Ti₃N₄ (space group R3̄m, #166), on the lattice of Hf3N4 | PET-OMAD-S (machine-learned potential) | min. optical phonon freq. at Γ (imag. as negative): -294.2 cm⁻¹
AuPd₄In (space group P3m1, #156) | PET-OMAD-S (machine-learned potential) | min. optical phonon freq. at Γ (imag. as negative): 41.66 cm⁻¹
NbPt₂Cu (space group Pmmm, #47) | r2SCAN meta-GGA | min. optical phonon freq. at Γ (imag. as negative): 100.4 cm⁻¹
Li₂SiSSe₂ (space group Imm2, #44), on the lattice of Li2GeSSe2 | r2SCAN meta-GGA | min. optical phonon freq. at Γ (imag. as negative): 59.20 cm⁻¹
AgGeTaO5 (space group C2/c) | r2SCAN meta-GGA | min. optical phonon freq. at Γ (imag. as negative): 18.13 cm⁻¹ | average high-frequency dielectric constant: 4.293 | polarization-averaged long-wavelength refractive index: 2.072
In₃Al₃PAs₅ (space group P3m1, #156) | r2SCAN meta-GGA | min. optical phonon freq. at Γ (imag. as negative): 34.50 cm⁻¹ | average κ_L at 300 K: 21.70 W/mK | κ_lat ⊥ c at 300 K: 25.84 W/mK | isotropic average of the lattice thermal conductivity tensor at 300 K in the absence of isotopic disorder: 21.74 W/mK
Al2CO (space group P-4m2) | DFT (PBEsol) | min. optical phonon freq. at Γ (imag. as negative): 299.6 cm⁻¹
TiRuCoGa (space group F4̄3m, #216), at 4 GPa | BEEF-vdW | min. optical phonon freq. at Γ (imag. as negative): 227.1 cm⁻¹
InTi₅ (space group P6̄m2, #187), at 10 GPa | DFT (PBEsol) | min. optical phonon freq. at Γ (imag. as negative): 60.45 cm⁻¹
AgAlS2 (space group Pna21), at 6 GPa | DFT (PBEsol) | min. optical phonon freq. at Γ (imag. as negative): 20.51 cm⁻¹ | average high-frequency dielectric constant: 6.269 | polarization-averaged long-wavelength refractive index: 2.504 [lab value: AgAlS2 (chalcopyrite, I-42d) at ambient pressure: refractive index = 2.3]
HfPd₅ (space group Cmmm, #65), on the lattice of VPd5 | SevenNet-l3i5 (machine-learned potential) | min. optical phonon freq. at Γ (imag. as negative): 119.2 cm⁻¹
Cs₂RuZnC₆N₆ (space group Fm3̄m, #225) | MACE-MPA-0 (machine-learned potential) | min. optical phonon freq. at Γ (imag. as negative): 11.36 cm⁻¹
BiAlPAs (space group P4̄m2, #115), on the lattice of TlAlPAs | HSE06 hybrid DFT | min. optical phonon freq. at Γ (imag. as negative): -106.5 cm⁻¹
Na₂PbSnCl₆ (space group R3, #146), -2% uniaxial strain along [0001] | DFT (PBEsol) | min. optical phonon freq. at Γ (imag. as negative): 53.31 cm⁻¹ | average high-frequency dielectric constant: 3.775 | polarization-averaged long-wavelength refractive index: 1.943 | birefringence Δn (n_e − n_o): -0.014
MgRuO4 (space group Pnc2), +0.8% biaxial strain in the (001) plane | DFT (PBEsol) | min. optical phonon freq. at Γ (imag. as negative): 156.8 cm⁻¹
MoCrN (space group P4/nmm, #129), on the lattice of NbCrN | HSE12s | min. optical phonon freq. at Γ (imag. as negative): 104.5 cm⁻¹
CsI₂ (space group C2/m, #12) | HSEsol | min. optical phonon freq. at Γ (imag. as negative): 12.41 cm⁻¹
Hf₂GaC (space group R3̄m, #166) | r2SCAN meta-GGA | min. optical phonon freq. at Γ (imag. as negative): 118.5 cm⁻¹
Cd₂Ge₂AsP₃ (space group C2, #5), +2% uniaxial strain along [100] | PET-OMat-S (machine-learned potential) | min. optical phonon freq. at Γ (imag. as negative): 56.11 cm⁻¹
AgNa₂BiBr₆ (space group R3, #146), on the lattice of KNa2BiBr6 | DFT (PBEsol) | min. optical phonon freq. at Γ (imag. as negative): 36.17 cm⁻¹ | average high-frequency dielectric constant: 4.542 | polarization-averaged long-wavelength refractive index: 2.131 | birefringence Δn (n_e − n_o): 0.051
W2Se3Te (space group P3m1), -3% biaxial strain in the (0001) plane | rVV10 | min. optical phonon freq. at Γ (imag. as negative): 21.23 cm⁻¹
Sr₂CN₂F₂ (space group P3̄m1, #164), +1% uniaxial strain along [1-100], other dimensions held | HISS | min. optical phonon freq. at Γ (imag. as negative): 74.28 cm⁻¹
V3S2 (space group I4/mmm), at 1.5 GPa | HSE06+D3(BJ) | min. optical phonon freq. at Γ (imag. as negative): 124.3 cm⁻¹
CrFeCo₂ (space group I4̄m2, #119) | DFT (PBEsol) (remark: doubtful) | min. optical phonon freq. at Γ (imag. as negative): 211.8 cm⁻¹